DFT-r2SCAN predicts that hexagonal CeCuIn [P6̄2m] (remark: the magnetic order is undecided) has a total spin moment per formula unit of 1.28 μB. DFT-r2SCAN gives monoclinic ZrTaCo₂ [P2₁/m] a total magnetic moment of 0.00 μB per formula unit. OFR2 predicts that trigonal Cr₄ZrSe₈ [P3̄m1] (remark: another spin order may be lower) has a total spin moment of 11.26 μB per formula unit. r2SCANh predicts that cubic Lu₂Ge₃O₉ [P2₁3] has a total magnetic moment per formula unit of 0.00 μB. DFT-r2SCAN predicts that tetragonal NaLiCo₂N₂ [P4̄m2] has a total magnetic moment of 0.00 μB per formula unit. DFT-HSE06 predicts that orthorhombic SrLaVO₄ [Cmmm] (remark: another spin order may be lower) has a net magnetic moment per f.u. of 2.00 Bohr magnetons. DFT-r2SCAN predicts that tetragonal CsLi₂I₃ [P4̄m2] has a magnetic moment per formula unit of 0.00 μB. DFT-r2SCAN predicts that tetragonal CaMn₄Al₈ [I4/mmm] has a total magnetic moment of 0.00 μB per formula unit. DFT-r2SCAN predicts that Ta9Au2 [P4/nmm] has a total magnetic moment per formula unit of 0.00 μB. r2SCAN+rVV10 predicts that orthorhombic CoPd₄In [Cmmm] (remark: another spin order may be lower) has a magnetic moment of 2.52 μB per formula unit. DFT-r2SCAN gives orthorhombic KHoTi₂O₆ [Pmc2₁] (remark: 4f moments left out) a total spin moment per formula unit of 0.00 μB. DFT-r2SCAN predicts that orthorhombic Ta₄O₅ [Cmmm] has a total spin moment of 0.00 μB per formula unit. r2SCAN+rVV10 predicts that orthorhombic Y₂HfTe₄S [Pnma] has a magnetic moment of 0.00 μB/formula unit. DFT-PBEsol predicts that monoclinic AgFeBr₂I₂ [C2] has a total spin moment of 0.00 μB per formula unit. DFT-r2SCAN predicts that cubic Ba₂BiInO₆ [Fm3̄m] has a total spin moment of 0.00 μB/formula unit. DFT (LDA) gives monoclinic MnFeSe₂F₂ [Pm] (remark: another spin order may be lower) a net magnetic moment of 6.86 μB per formula unit.